DFT results

Al₈Ga₂Mn₂Er (space group Cmcm, orthorhombic) by DFT-PBE => unit cell volume (Z = 4) 827.8 Å³
Ti₂PbBaO₆ (space group P4/mmm, tetragonal) by MACE-MPA-0+D3(BJ) (machine-learned potential) => cell volume V (Z = 1) 126.0 Å³
InGaPBi (space group P3m1, trigonal) by HSE12s => cell volume V (Z = 1) 114.0 Å³
MgTiO₃ (magnesium titanate) (space group C2/m, monoclinic) by PET-OMAD-S (machine-learned potential) => unit cell volume 228.6 Å³, number of atoms in the cell 20